{"formula": "AcSF", "sg": "P4/nmm", "case": "sulfur vacancy (V_S), in the growth limit that most favours this defect", "xc": "r2SCAN with HSE06 band edges", "remark": "further charges may be stable", "energy of defect formation with the Fermi level at the gap centre [eV]": -1.79}
{"formula": "double perovskite Ba2MgWO6", "case": "magnesium on the barium site (Mg_Ba), in the growth limit that most favours this defect", "xc": "r2SCAN with HSE06 band edges", "energy of defect formation with the Fermi level at the gap centre [eV]": 1.96}
{"formula": "Na2B12I12", "sg": "P-1", "case": "I vacancy, site 2i at 0.33 0.49 0.24, in equilibrium with the phases into which the crystal would decompose", "xc": "r2SCAN+rVV10 with HSE06 band edges", "energy of defect formation with the Fermi level at the gap centre [eV]": 1.80}
{"formula": "CdZnS2", "sg": "Pna21", "case": "Li on Zn's site, in the growth that favours it most", "xc": "r2SCAN with HSE06 band edges", "remark": "further charges may be stable", "energy of defect formation with the Fermi level at the gap centre [eV]": 0.18}
{"formula": "HgCdS2", "sg": "Pmn2_1", "case": "substitutional indium on the cadmium site (In_Cd), in the growth limit that most favours this defect", "xc": "r2SCAN+rVV10 with HSE06 band edges", "energy of defect formation with the Fermi level at the gap centre [eV]": -0.36}
{"formula": "FeSi-type RuGe", "case": "hydrogen interstitial (H_i), in the growth limit that most favours this defect", "xc": "r2SCAN with HSE06 band edges", "remark": "further charges may be stable", "energy of defect formation with the Fermi level at the gap centre [eV]": 1.24}
{"formula": "α-Ga4GeO8", "case": "substitutional fluorine on the oxygen site (F_O), Wyckoff position 4i (0.16, 0, 0.22), at the chemical potential limit that most favours the defect", "xc": "r2SCAN with HSE06 band edges", "energy of defect formation with the Fermi level at the gap centre [eV]": -0.44}
{"formula": "MgCdSi2P4", "sg": "I-4", "case": "phosphorus vacancy (V_P), in the growth limit that most favours this defect", "xc": "r2SCAN with HSE06 band edges", "energy of defect formation with the Fermi level at the gap centre [eV]": 2.60}
{"formula": "Ga7AlSb8", "sg": "F-43m", "case": "Al on Ga's site, site 24g at 0.0 0.25 0.25, in the growth that favours it most", "xc": "r2SCAN+rVV10 with HSE06 band edges", "energy of defect formation with the Fermi level at the gap centre [eV]": 0.04}
{"formula": "WO3", "sg": "Pbcn", "case": "substitutional nitrogen on the oxygen site (N_O), 8d site (0.22, 0.49, 0.01), growth conditions most favorable to the defect", "xc": "r2SCAN with HSE06 band edges", "energy of defect formation with the Fermi level at the gap centre [eV]": 3.18}
{"formula": "ErCuS2", "sg": "Pnma", "case": "substitutional phosphorus on the sulfur site (P_S), 4c site (0.46, 0.25, 0.74), most favorable growth conditions for this defect", "xc": "r2SCAN with HSE06 band edges", "energy of defect formation with the Fermi level at the gap centre [eV]": 1.00}
{"formula": "InSe3", "sg": "P1", "case": "selenium vacancy (V_Se), Wyckoff site 1a, (x, y, z) = (0.98, 0.73, 0.35), atomic chemical potentials minimizing the defect formation energy", "xc": "r2SCAN+rVV10 with HSE06 band edges", "remark": "further charges may be stable", "energy of defect formation with the Fermi level at the gap centre [eV]": 0.51}
{"formula": "Ag4SiO4", "sg": "P4_2/n", "case": "silicon vacancy (V_Si), in equilibrium with the host's decomposition products", "xc": "r2SCAN with HSE06 band edges", "remark": "further charges may be stable", "energy of defect formation with the Fermi level at the gap centre [eV]": 3.65}
{"formula": "Ca4PdN2", "sg": "Cmcm", "case": "interstitial H, in the growth that favours it most", "xc": "r2SCAN with HSE06 band edges", "remark": "further charges may be stable", "energy of defect formation with the Fermi level at the gap centre [eV]": 0.15}
{"formula": "zinc-blende InP", "sg": "F-43m", "case": "Er on In's site, in the growth that favours it most", "xc": "r2SCAN+rVV10 with HSE06 band edges", "energy of defect formation with the Fermi level at the gap centre [eV]": 1.65}
{"formula": "BaZn(CO3)F2", "sg": "P6_3/m", "case": "substitutional sulfur on the fluorine site (S_F), in the growth limit that most favours this defect", "xc": "r2SCAN with HSE06 band edges", "remark": "further charges may be stable", "energy of defect formation with the Fermi level at the gap centre [eV]": 2.49}